{"formula": "RuIn3", "sg": "P42/mnm", "xc": "HSE06+D3", "atomic volume [Å3/atom]": 21.4}